{"formula": "TlV₂Cl₆", "sg": "C2/m, monoclinic", "xc": "r2SCAN", "Curie temperature [K]": 94, "magnetic transition temperature from mean-field theory (MFT) [K]": 163, "Weiss temperature [K]": 163}
{"formula": "Sr₄MgFe₃O₁₂", "sg": "Im3̄m, cubic", "xc": "r2SCAN", "Curie temperature [K]": 424, "magnetic transition temperature from mean-field theory (MFT) [K]": 620, "Weiss temperature [K]": 620, "spin wave (SW) bandwidth W_SW [meV]": 175}
{"formula": "YCrBr6", "sg": "C2", "xc": "r2SCAN+U+rVV10", "Curie temperature [K]": 3.0, "magnetic transition temperature from mean-field theory (MFT) [K]": 5.0, "Weiss temperature [K]": 5.0}
{"formula": "Mn₂VSi", "sg": "Fm3̄m, cubic", "xc": "r2SCAN", "Curie temperature [K]": 512, "magnetic transition temperature from mean-field theory (MFT) [K]": 746, "Weiss temperature [K]": -1240, "spin wave (SW) bandwidth W_SW [meV]": 1020}
{"formula": "CuAl₂Cl₈", "sg": "P2₁/c, monoclinic", "xc": "r2SCAN+U+rVV10", "Curie temperature [K]": 0.75, "magnetic transition temperature from mean-field theory (MFT) [K]": 1.1, "Weiss temperature [K]": 1.1, "spin wave (SW) bandwidth W_SW [meV]": 0.93, "stiffness constant D in the magnon dispersion E = Dq² [meV Å²]": 3.3, "micromagnetic exchange constant [pJ/m]": 0.00}
{"formula": "NiIrF6", "sg": "P-31c", "xc": "r2SCAN+U", "Curie temperature [K]": 41, "magnetic transition temperature from mean-field theory (MFT) [K]": 53, "Weiss temperature [K]": 48, "spin wave (SW) bandwidth W_SW [meV]": 38, "stiffness constant D in the magnon dispersion E = Dq² [meV Å²]": 51, "micromagnetic exchange constant [pJ/m]": 0.64}
{"formula": "KRaGdWO₆", "sg": "F4̄3m, cubic", "xc": "r2SCAN", "Curie temperature [K]": 0.69, "magnetic transition temperature from mean-field theory (MFT) [K]": 0.92, "Weiss temperature [K]": 0.92, "spin wave (SW) bandwidth W_SW [meV]": 0.11, "stiffness constant D in the magnon dispersion E = Dq² [meV Å²]": 0.33, "micromagnetic exchange constant [pJ/m]": 0.01}
{"formula": "Ni8PtGe2", "sg": "Immm", "xc": "r2SCAN", "Curie temperature [K]": 7.6, "magnetic transition temperature from mean-field theory (MFT) [K]": 13, "Weiss temperature [K]": 13, "spin wave (SW) bandwidth W_SW [meV]": 77}
{"formula": "Na₆AgBr₈", "sg": "Fm3̄m, cubic", "xc": "r2SCAN", "Curie temperature [K]": 74, "magnetic transition temperature from mean-field theory (MFT) [K]": 94, "Weiss temperature [K]": 94, "spin wave (SW) bandwidth W_SW [meV]": 66}
{"formula": "Li₂Ni₅O₁₀", "sg": "C2/m, monoclinic", "xc": "r2SCAN+U", "Curie temperature [K]": 8.5, "magnetic transition temperature from mean-field theory (MFT) [K]": 18, "Weiss temperature [K]": 18, "spin wave (SW) bandwidth W_SW [meV]": 19, "stiffness constant D in the magnon dispersion E = Dq² [meV Å²]": 12, "micromagnetic exchange constant [pJ/m]": 0.06}
{"formula": "Rb3LiMn2Br9", "sg": "P-3m1", "xc": "r2SCAN", "Curie temperature [K]": 281, "magnetic transition temperature from mean-field theory (MFT) [K]": 485, "Weiss temperature [K]": 485, "spin wave (SW) bandwidth W_SW [meV]": 92}
{"formula": "AgMg₂WO₆", "sg": "P1, triclinic", "xc": "r2SCAN", "Curie temperature [K]": 31, "magnetic transition temperature from mean-field theory (MFT) [K]": 42, "Weiss temperature [K]": 42, "spin wave (SW) bandwidth W_SW [meV]": 36, "stiffness constant D in the magnon dispersion E = Dq² [meV Å²]": 82, "micromagnetic exchange constant [pJ/m]": 0.29}
{"formula": "Ni₃VSeS₃", "sg": "R3m, rhombohedral", "xc": "r2SCAN", "Curie temperature [K]": 256, "magnetic transition temperature from mean-field theory (MFT) [K]": 475, "Weiss temperature [K]": 475, "spin wave (SW) bandwidth W_SW [meV]": 469}
{"formula": "CaCrF₄", "sg": "I4/mcm, tetragonal", "xc": "r2SCAN+U", "Curie temperature [K]": 9.9, "magnetic transition temperature from mean-field theory (MFT) [K]": 17, "Weiss temperature [K]": 17, "spin wave (SW) bandwidth W_SW [meV]": 4.5, "stiffness constant D in the magnon dispersion E = Dq² [meV Å²]": 3.8, "micromagnetic exchange constant [pJ/m]": 0.08}
{"formula": "Ag₄TeF₁₀", "sg": "I4/m, tetragonal", "xc": "r2SCAN", "Curie temperature [K]": 63, "magnetic transition temperature from mean-field theory (MFT) [K]": 184, "Weiss temperature [K]": 184, "spin wave (SW) bandwidth W_SW [meV]": 338}
{"formula": "ZnMnO₃", "sg": "Pnma, orthorhombic", "xc": "r2SCAN+U", "Curie temperature [K]": 36, "magnetic transition temperature from mean-field theory (MFT) [K]": 80, "Weiss temperature [K]": 80, "spin wave (SW) bandwidth W_SW [meV]": 23, "stiffness constant D in the magnon dispersion E = Dq² [meV Å²]": 12, "micromagnetic exchange constant [pJ/m]": 0.26, "observed": "ZnMnO3 (high-pressure phase): Curie-Weiss temperature = 6 K"}
{"formula": "BaBiCr2O8", "sg": "C2/m", "xc": "r2SCAN", "Curie temperature [K]": 109, "magnetic transition temperature from mean-field theory (MFT) [K]": 141, "Weiss temperature [K]": 141, "spin wave (SW) bandwidth W_SW [meV]": 201}
{"formula": "Rb₂RhCl₄F₂", "sg": "C2/m, monoclinic", "xc": "r2SCAN+rVV10", "Curie temperature [K]": 2.8, "magnetic transition temperature from mean-field theory (MFT) [K]": 4.2, "Weiss temperature [K]": 4.2, "spin wave (SW) bandwidth W_SW [meV]": 4.9, "stiffness constant D in the magnon dispersion E = Dq² [meV Å²]": 6.9, "micromagnetic exchange constant [pJ/m]": 0.01}
{"formula": "Ti₆Fe₅Ir", "sg": "Cmmm, orthorhombic", "xc": "r2SCAN", "Curie temperature [K]": 607, "magnetic transition temperature from mean-field theory (MFT) [K]": 723, "Weiss temperature [K]": 706}
{"formula": "NbNi₄Rh", "sg": "F4̄3m, cubic", "xc": "r2SCAN", "Curie temperature [K]": 191, "magnetic transition temperature from mean-field theory (MFT) [K]": 253, "Weiss temperature [K]": 249, "spin wave (SW) bandwidth W_SW [meV]": 523}